r²SCAN with HSE06 band edges predicts that a Mg_La center in delafossite LaCuO₂ (R3̄m) (remark: further charges may be stable) has a ZPL energy for electron capture by the 0 charge state of 2.95 eV, a relaxation energy E_rel (electron capture, initial charge 0) of 0.63 eV, a mean energy of the phonons coupled to electron capture by a center of charge 0 of 51 meV, a lower-bound estimate of the Huang–Rhys parameter S for electron trapping in charge state 0 of 12.4, a classical activation energy for non-radiative electron capture by a centre of charge 0 of 2.13 eV and a PL band maximum ħω_max for radiative capture of a CBM electron in charge state 0 of 2.32 eV. r²SCAN+rVV10 predicts that ordered GeTe₀.₅Se₀.₅ (R3m) (at T = 600 K) has a median mean free path of heat-carrying phonons of 6.5 nm, a median group velocity of heat-carrying phonons of 1.5 km/s and a median relaxation time τ of the heat carriers of 4.2 ps. DFT (r2SCAN) gives TiRhAs (F4̄3m) a maximum phonon frequency of 305 cm^-1, a maximum ω_LO(Γ) of 304 cm^-1, a centroid of the phonon DOS of 203 cm^-1, a Debye temperature from the first moment of the phonon density of states of 390 K, a width of the largest phonon bandgap of 15 cm^-1 and a zero-point energy (ZPE) of 37.8 meV atom⁻¹. r²SCAN+rVV10 gives SnMoO₂ (C2/m) an average volume per atom of 14.4 Å³ per atom. DFT (r2SCAN) predicts that ordered AgGa₀.₅Al₁.₅ (P6₃/mmc) has a ħω_p of 6.45 eV, an rms Fermi velocity ⟨v_F²⟩^(1/2) of 9.72 ×10⁵ m/s, a ρ_0 × λ of 12.6 ×10⁻¹⁶ Ω m², a smallest principal plasma frequency of 4.63 eV, a ħω_p (max) of 7.19 eV and an electrical resistivity times electron mean free path (ρ·λ) for transport along the best axis of 10.6 ×10⁻¹⁶ Ω m². DFT (r2SCAN) gives Na2HgBr4 (Cmmm) a static k value of 7.5. r²SCAN+D3(BJ)-ATM gives a 2D sheet of ZrS₂Br₂ (P1̄) (1-layer slab) a surface IP of 6.43 eV. r²SCAN+rVV10 gives Fr₂AgBr₅ (I4mm) a distance to the convex hull of 65 meV atom⁻¹, a density of 5.19 g/cc and a formation energy E_f calculated with spin–orbit coupling (SOC) of -1.125 eV/atom. DFT (r2SCAN) predicts that La₄Co₂Ni (I4̄2d) has a mean Bader atomic volume of lanthanum of 24.4 Å^3, a mean Bader atomic volume of cobalt of 23.5 Å^3 and a mean Bader atomic volume of nickel of 23.9 Å^3. r²SCAN+rVV10 predicts that K₆MgAu₈ (Immm) has a net magnetic moment μ of 0.00 μB/atom. EV93 predicts that PdTa₂O₆ (P4₂/mnm) (lattice parameters set to NiTa₂O₆ values) (remark: doubtful: a missing or small moment may come from starting with too little spin, or none) has a density of states within about 0.4 eV of the Fermi energy of 0.460 states/eV per atom. DFT (r2SCAN) predicts that Sr₄HfO₆ (R3̄c) (at T = 300 K) has a 50% quantile of the κ_L-weighted phonon frequency distribution of 53 cm^-1 and a 90% quantile of the κ_L-weighted phonon frequency distribution of 180 cm^-1. the study of a defect (r²SCAN, against HSE06's band edges) gives a N_O center in La₂W₂O₉ (P2₁/c) an acceptor PL peak energy of 2.08 eV and a classical capture barrier of 0.92 eV. DFT (r2SCAN) gives LaLu₃S₆ (P2₁/m) a calculated minimum vertical gap between the valence and conduction bands of 1.31 eV. r²SCAN+rVV10 and r²SCAN predicts that K₅AuP₂ (P6₃/mmc) has an electron Fröhlich coupling constant of 1.66, a conduction-band polaron binding energy of 29 meV, a polaron mass for electrons of 0.43 m₀ and a mean longitudinal optical phonon energy of 17 meV. r²SCAN+U gives Ca2Mn9O13 (P-1) an orbital-resolved DOS at E_F for Ca 3d (eV⁻¹ per Ca atom) of 0.019, an orbital-resolved DOS at E_F for Mn 3d (eV⁻¹ per Mn atom) of 0.15 and an orbital-resolved DOS at E_F for O 2p (eV⁻¹ per O atom) of 0.091. hybrid DFT (HSE06) gives Mg₂ZnS₃ (Cc) an a-axis lattice thermal conductivity at 300 K (BTE, HSE06) of 13.43 W/(m K), a lattice thermal conductivity along the b axis at 300 K from the Boltzmann transport equation with HSE06 of 11.61 W/(m K), a c-axis lattice thermal conductivity at 300 K from the Boltzmann transport equation with HSE06 of 13.70 W/(m K), a phonon mean free path at which the normalized cumulative κ_L reaches 0.5 (BTE with HSE06, T = 300 K) of 111.3 nm, a Tr(κ_L)/3 of the isotope-pure crystal at 300 K from the phonon Boltzmann equation with HSE06 of 13.29 W/(m K) and a four-phonon scattering fraction for heat-carrying phonons at 300 K (BTE, HSE06) of 7.9 %. DFT (r2SCAN) gives ZrIrSi (Pnma) a DOS(E_F) of 0.56 per eV per atom. DFT (r2SCAN) predicts that Dy2O2(SO4) (C2/c) (at 600 K) has a phonon thermal conductivity (κ_ph) of 2.3 W/(m K), a lattice thermal conductivity κ_pure of isotopically pure material of 2.3 W/(m K), a κ_lat (grain size 100 nm) of 2.1 W/(m K), a phonon thermal diffusivity D_ph of 0.73 mm²/s, a constant-volume heat capacity of 3.14 MJ/(m³ K) and a heat-capacity-weighted anharmonic linewidth-to-frequency ratio in percent of 3.8. DFT (r2SCAN) predicts that Ti5Ru4Al (P4/mmm) has a formation enthalpy of -0.73 eV/atom. DFT (r2SCAN) gives Sr₅IrAu (C2/c) a ħω_p of 1.68 eV, an rms Fermi velocity ⟨v_F²⟩^(1/2) of 2.90 ×10⁵ m/s, a ρ_0 × λ of 56.2 ×10⁻¹⁶ Ω m², a smallest principal plasma frequency of 1.40 eV, a ħω_p (max) of 1.88 eV and an electrical resistivity times electron mean free path (ρ·λ) for transport along the best axis of 44.6 ×10⁻¹⁶ Ω m². r²SCAN with HSE06 band edges predicts that a Mgᵢ center in Ca₃MgO₄ (Cmmm) (at the chemical potential limit most favorable to the defect) (remark: further charges may be stable) has a formation energy at the VBM for charge state +2 of -4.23 eV. r²SCAN+U gives K₂Ba(VO)₂(P₂O₇)₂ (Cm) a B_0 of 52 GPa. DFT (r2SCAN) predicts that Ti₃TaNb₂GeSi₂ (Amm2) has a formation enthalpy of -0.67 eV/atom.